## Co₈AgNiPt₂ [P2/m, no. 10]
r²SCAN results
electronic density of states near the Fermi level (within about 0.4 eV): 0.724 states/eV per atom
spin polarization around the Fermi energy: -64.08 %
maximum local spin moment: 2.120 μB

## Rh₂SrB₂N [I4/mmm, no. 139]
r²SCAN results
electronic density of states near the Fermi level (within about 0.4 eV): 0.253 states/eV per atom

## Pd₂SrAs₂ [Fmmm, no. 69]
WC results
electronic density of states near the Fermi level (within about 0.4 eV): 0.413 states/eV per atom

## A15 Ta3Si [Pm-3n]
GGA-PBEsol results
electronic density of states near the Fermi level (within about 0.4 eV): 0.921 states/eV per atom
highest Gamma-point phonon wavenumber of the calculated cell: 263.8 1/cm

## V₃S₄ [P6₃/m, no. 176], carbon-for-sulfur substitution (C_S) (4-fold site), 1 in 16
HSE results
electronic density of states near the Fermi level (within about 0.4 eV): 0.244 states/eV per atom

## TaFeMg₂N₄ [P2/m, no. 10]
BEEF-vdW results
remark: not the ground state
electronic density of states near the Fermi level (within about 0.4 eV): 0.414 states/eV per atom
maximum local spin moment: 0.941 μB

## Ga₄Zn₃AuY₂ [P4̄m2, no. 115], neutral carbon interstitial (Cᵢ), 30-atom cell
GGA-PBEsol results
electronic density of states near the Fermi level (within about 0.4 eV): 0.324 states/eV per atom

## Ag₂SrGeSi [Fmm2, no. 42]
HSE results
electronic density of states near the Fermi level (within about 0.4 eV): 0.266 states/eV per atom

## AlZr₄N₂ [Cmcm, no. 63], neutral missing zirconium atom (v_Zr) (3-fold site), 28-atom cell
HSE results
electronic density of states near the Fermi level (within about 0.4 eV): 0.297 states/eV per atom

## Ti7Ni6 [R-3m]
HISS results
electronic density of states near the Fermi level (within about 0.4 eV): 0.830 states/eV per atom

## V₂Ta₃CN₄ [P6̄m2, no. 187]
HSEsol+SOC results
electronic density of states near the Fermi level (within about 0.4 eV): 0.289 states/eV per atom

## Au₂Sr₃ [R3̄, no. 148], indium-for-gold substitution (In_Au), 1 in 12
HSE results
electronic density of states near the Fermi level (within about 0.4 eV): 0.601 states/eV per atom

## In₂Sc₄Y₂PN [I4/mmm, no. 139]
LDA results
electronic density of states near the Fermi level (within about 0.4 eV): 0.471 states/eV per atom

## Zr₂Si [Pnma, no. 62], +2.4% biaxial strain in the (001) plane
TPSS results
electronic density of states near the Fermi level (within about 0.4 eV): 0.929 states/eV per atom

## Ru₁₂Mo [Im3̄, no. 204]
HSE results
electronic density of states near the Fermi level (within about 0.4 eV): 0.841 states/eV per atom

## La3Rh9B2Ge [P-3m1]
rev-vdW-DF2 results
electronic density of states near the Fermi level (within about 0.4 eV): 0.577 states/eV per atom